SrRhIrGe₂ (space group P4/nmm), 193Ir Mössbauer effect by r2SCAN -> Ir isomer shift relative to Ir metal 0.80 mm/s
Ca₆IrSb₂ (space group P6̄2m), 193Ir Mössbauer effect by r2SCAN+rVV10 -> Ir isomer shift relative to Ir metal 1.55 mm/s
Ir₂CuGa (space group Fm3̄m), 193Ir Mössbauer effect by r2SCAN -> Ir isomer shift relative to Ir metal -1.11 mm/s, Ir Mössbauer ΔEQ 0.00 mm/s
TiIrZnGa (space group F-43m), 193Ir Mössbauer spectrum by r2SCAN -> Ir isomer shift relative to Ir metal 0.80 mm/s, Ir Mössbauer ΔEQ 0.00 mm/s
CrNi₅Ir₂ (space group Pbam), 193Ir Mössbauer effect by r2SCAN -> Ir isomer shift relative to Ir metal 1.19 mm/s
Nb₁₂IrIn₃ (space group Pmmm), 193Ir Mössbauer effect by r2SCAN -> Ir isomer shift relative to Ir metal 1.63 mm/s
La5Ir3In2 (space group I213), 193Ir Mössbauer spectrum by r2SCAN -> Ir isomer shift relative to Ir metal 1.86 mm/s
SrIrGe (space group P4/nmm), 193Ir Mössbauer effect by r2SCAN+rVV10 -> Ir isomer shift relative to Ir metal -0.53 mm/s
Sr₂MgIr₂ (space group Immm), 193Ir Mössbauer effect by r2SCAN -> Ir isomer shift relative to Ir metal 1.62 mm/s
Ir₂Si₃ (space group P6₃/mmc), 193Ir Mössbauer effect by r2SCAN -> Ir isomer shift relative to Ir metal 1.02 mm/s
Sc₂IrSi₂ (space group C2/m), 193Ir Mössbauer effect by r2SCAN -> Ir isomer shift relative to Ir metal 0.35 mm/s
NbVIrPt (space group Pmmm), 193Ir Mössbauer effect by r2SCAN -> Ir isomer shift relative to Ir metal 0.99 mm/s
Ti6IrC4 (space group Cmcm), 193Ir Mössbauer spectrum by r2SCAN -> Ir isomer shift relative to Ir metal 2.60 mm/s
Mg₈Ir₂In (space group C2/m), 193Ir Mössbauer effect by r2SCAN -> Ir isomer shift relative to Ir metal 1.32 mm/s
Co₃Ir (space group Imm2), 193Ir Mössbauer effect by r2SCAN -> Ir isomer shift relative to Ir metal 1.02 mm/s
Ca3IrO6 (space group P21/c), 193Ir Mössbauer spectrum by r2SCAN -> Ir isomer shift relative to Ir metal 0.98 mm/s
TiIrPtAl (space group I4̄m2), 193Ir Mössbauer effect by r2SCAN -> Ir isomer shift relative to Ir metal 0.27 mm/s
Ba2NiIrSi2 (space group P-4m2), 193Ir Mössbauer spectrum by r2SCAN+rVV10 -> Ir isomer shift relative to Ir metal 0.67 mm/s
Hf3IrAl3Si2 (space group P-62m), 193Ir Mössbauer spectrum by r2SCAN -> Ir isomer shift relative to Ir metal 1.02 mm/s
CaEu₂IrO₆ (space group P2₁/c), 193Ir Mössbauer effect by r2SCAN -> Ir isomer shift relative to Ir metal -0.35 mm/s
MnPdIrO₆ (space group P3̄1c), 193Ir Mössbauer effect by r2SCAN -> Ir isomer shift relative to Ir metal 0.27 mm/s
LaIr₃Sn₂ (space group P6/mmm), 193Ir Mössbauer effect by r2SCAN -> Ir isomer shift relative to Ir metal -0.87 mm/s
WCoRuIr (space group Pmmm), 193Ir Mössbauer spectrum by r2SCAN -> Ir isomer shift relative to Ir metal 1.24 mm/s
YIrSn3 (space group I4mm), 193Ir Mössbauer spectrum by r2SCAN -> Ir isomer shift relative to Ir metal -0.44 mm/s